When InMg4Ni [Immm, orthorhombic] is calculated with r2SCAN, the imaginary part of the interband dielectric function at 3 eV is 9.6 and the imaginary part of the interband dielectric function at 5 eV is 2.1.
When C2N2O6S2 [C2/c, monoclinic] is calculated with rVV10, the min. optical phonon freq. at Γ (imag. as negative) is 48.84 1/cm.